{"compound": "NH4OF5", "space_group": "C2, #5", "method": "a learned potential, harmonic, on a structure that the potential relaxed and DFT didn't", "lowest optical phonon at Γ (negative if imaginary) by a learned potential [cm⁻¹]": 64, "highest phonon at Γ without the LO shift by a learned potential [cm⁻¹]": 3521, "lowest phonon among the waves that double the cell (negative if imaginary) by a learned potential [cm⁻¹]": 26, "most imaginary phonon (negative, or 0 if there is none) by a learned potential [cm⁻¹]": 0, "top of the phonon spectrum by a learned potential [cm⁻¹]": 3547, "mean phonon frequency by a learned potential [cm⁻¹]": 792}
{"compound": "YKSe2", "space_group": "R-3m, #166", "method": "r2SCAN+rVV10", "density [g/cm³]": 4.16, "energy above competing phases [meV/atom]": -205, "cohesive energy [eV/atom]": 4.73}
{"compound": "YLuAl2O6", "space_group": "P-3m1", "method": "revTPSS", "remark": "doubtful: it includes the strain energy of another functional's geometry", "formation energy [eV/atom]": -3.3}
{"compound": "WMoC", "space_group": "R3m", "method": "optB88-vdW", "density of states within about 0.2 eV of the Fermi level [states/eV per atom]": 0.499, "mean Fermi velocity [10⁵ m/s]": 5.742}
{"compound": "ZnMgEu", "space_group": "Pnma, #62", "method": "GGA-PBE", "shear modulus [GPa]": 13, "Young's modulus [GPa]": 34}
{"compound": "KRuP", "space_group": "P4/nmm", "method": "r2SCAN+rVV10", "formation energy [eV/atom]": -0.6}
{"compound": "ScMg4O4N", "space_group": "Pmmn, #59", "method": "r²SCAN", "computed least direct gap [eV]": 2.54}
{"compound": "cubic ZnS", "system": "-1.5% isotropic strain within the (001) plane", "method": "LDA", "hole mass (harmonic mean over directions) [m_e]": 0.348, "energy relative to the unstrained cell [meV/atom]": 3.116, "measured": "unstrained ZnS (zincblende, F-43m): hole mass 0.59 m_e (300 K)"}
{"compound": "ZnGeS2", "space_group": "Pnma", "method": "r²SCAN", "static dielectric constant": 11}
{"compound": "InScYN3", "space_group": "Imm2, #44", "system": "under +1.8% shear between [001] and [100]", "method": "GGA-PBEsol", "static dielectric constant": 53}
{"compound": "AlB2-type TaB2", "method": "LDA", "resistivity times mean free path, ρλ (in the basal plane) [10⁻¹⁶ Ω m²]": 5.796, "resistivity times mean free path, ρλ (along c) [10⁻¹⁶ Ω m²]": 5.644}
{"compound": "Ru2LuSi2", "space_group": "I4/mmm, #139", "method": "linear response in r2SCAN", "electron-phonon coupling λ": 0.32}